{"formula": "As2Te0.333Se2.667", "sg": "No. 12", "case": "random substitutional alloy", "xc": "r2SCAN+rVV10", "mixing energy [meV/atom]": 3.7, "interaction parameter [eV per shared site]": 0.063, "density [g/cm³]": 5.38, "volume above Vegard's law [%]": 0.7}
{"formula": "Ti0.5Hf0.5Si2", "sg": "No. 63", "case": "random substitutional alloy", "xc": "r2SCAN", "mixing energy [meV/atom]": 18.1, "interaction parameter [eV per shared site]": 0.217, "density [g/cm³]": 6.15, "volume above Vegard's law [%]": 0.6}